Simulation summary

We ran r²SCAN on NbGe (P213, cubic) and found that its cell volume V is 135.5 Å³ and its number of atoms in the cell is 8. When W2B (I4/mcm, tetragonal) is calculated with HSE06, the unit-cell volume (12 atoms) is 146.3 Å³ and the volume per atom is 12.19 Å³. When TiPtAuLi (I-4m2) is calculated with r²SCAN, the conventional cell volume is 120.9 Å³ and the number of formula units Z is 2. When Pb2OsLiO6 (Fm-3m, cubic) is calculated with PBEsol, the unit-cell volume (40 atoms) is 484.2 Å³. We ran r²SCAN+rVV10 on InB3P2Sb2 (C2, monoclinic) and found that its volume of the unit cell (Z = 2) is 281.7 Å³. When Si3GeO8 (Pmmm) is calculated with PET-OMAD-S (machine-learned potential), the unit cell volume is 99.00 Å³ and the number of formula units Z is 1. When Ca2Pd2CoNiP4 (C222) is calculated with HSE06, the unit cell volume is 313.5 Å³, the number of atoms in the cell is 20 and the volume per atom is 15.68 Å³. We ran r²SCAN on Cu2MgSiSe3Te (Cm, monoclinic) and found that its unit cell volume (16 atoms) is 372.8 Å³. When L12 Au3Pt (Pm-3m, cubic) is calculated with MACE-MPA-0 (machine-learned potential), the unit cell volume is 69.66 Å³ and the number of atoms in the cell is 4. We ran PET-OMat-S (machine-learned potential) on CuLi4Si (P4/mmm, tetragonal) and found that its volume of the unit cell is 111.3 Å³ and its number of atoms in the cell is 6. We ran PBEsol on Bi2O2Se (I4/mmm) and found that its volume of the conventional unit cell (Z = 2) is 182.4 Å³ and its volume per atom is 18.24 Å³. We ran HSE06 on MoGe (P4/nmm, tetragonal) and found that its conventional cell volume (Z = 2) is 59.61 Å³. When Bi2SnAgRb (P-3m1, trigonal) is calculated with r²SCAN, the unit-cell volume is 2838 Å³, the number of formula units Z is 16 and the volume per atom is 35.47 Å³. When FePt2Ni (Cmmm) is calculated with LDA, the volume of the conventional unit cell (Z = 2) is 101.8 Å³ and the volume per atom is 12.73 Å³. We ran r²SCAN on Mg2Zr (I4/mmm) and found that its unit-cell volume is 409.1 Å³ and its number of atoms in the cell is 18. We ran r²SCAN on ScBiO4 (C2/c, monoclinic) and found that its unit cell volume (24 atoms) is 287.5 Å³ and its volume per atom is 11.98 Å³.